Calculated properties

We ran r²SCAN+rVV10 and r²SCAN on WTe2 [R3m, #160] and found that its most intense Raman peak is 184 cm-1, its percent of the area under the Raman spectrum due to the strongest band is 92, its differential Raman cross section per unit volume of the strongest line is 5500 ×10⁻⁹ per cm per sr, its total Raman efficiency S_tot is 6000 ×10⁻⁹ per cm per sr and its isotropic average of the electronic dielectric tensor is 14.30.
When MnSc3S6 [R3, #146] is calculated with r²SCAN, the d ln M/d ln V is 0.48 and the bulk modulus (K) is 82.5 GPa.
We ran HSE06 on the Mg6Ge2Si(001) surface [Immm, #71] (outermost layer Mg2Ge, subsurface Mg2Si, from the bulk band edges) and found that its conduction band minimum below the vacuum level is 3.57 eV.
When CuCoS2 [R-3m] is calculated with PBEsol, the V/N is 15.5 Å³/atom.
We ran r²SCAN+rVV10 on Sr3Sb2 [P-3m1, #164] and found that its energy above hull (E_hull) is 26 meV per atom, its cohesive energy per atom is 3.52 eV per atom, its ρ is 4.41 g/cc and its formation enthalpy with spin-orbit coupling is -1.231 eV per atom.
When spinel Y2CdSe4 [Fd-3m] is calculated with r²SCAN+rVV10, the shear modulus of elasticity is 18.7 GPa, the Young's modulus E is 50.8 GPa, the Poisson coefficient is 0.36, the ρ is 5.05 g/cc, the bulk modulus (K) is 59.9 GPa and the universal anisotropy index A^U is 0.73.
When Sc2Te3 [Immm] (at 600 K) is calculated with r²SCAN+rVV10, the frequency at which the normalised accumulated lattice thermal conductivity reaches 50% is 46 cm-1 and the frequency at which the normalised accumulated lattice thermal conductivity reaches 90% is 114 cm-1.
When CaV2O(PO4)2 [Pnma, #62] (300 K) is calculated with r²SCAN+U, the phonon frequency below which 50% of the heat is carried for a grain size of 100 nm is 89 cm-1 and the phonon frequency below which 90% of the heat is carried for a grain size of 100 nm is 332 cm-1.
When Y3ScIn4O12 [Pm, #6] is calculated with PBEsol, the lowest ω_opt(Γ) (< 0 if imaginary) is -103.7 cm-1, the average ε_∞ is 4.734 and the static refractive index n(0) averaged over directions is 2.176.
When the H_{i} defect in lithium niobate-type ZnGeO3 is calculated with r²SCAN with HSE06 band edges, the donor level (0/1+) above E_v is 3.67 eV and the donor ionization energy (0/1+) is 0.01 eV.
We ran r²SCAN on CaZnAs [C2/m] and found that its CBM effective mass is 0.40 m_e.
We ran a model fitted to full electron-phonon transport (PBEsol, on bands fitted to HSE06's) on AlN [F-43m] and found that its peak directionally averaged thermoelectric power factor for electrons, predicted by a model fit to full matrix elements is 54 μW/(cm K²).